Cu2Au5Zn2 (C2/m) by r²SCAN → Drude plasma frequency 6.84 eV, rms band velocity at the Fermi level 10.2 ×10⁵ m/s, ρλ 11.3 ×10⁻¹⁶ Ω m², minimum plasma frequency 6.20 eV, largest principal plasma frequency 7.51 eV, product of resistivity and electron mean free path along the most favourable axis 9.79 ×10⁻¹⁶ Ω m²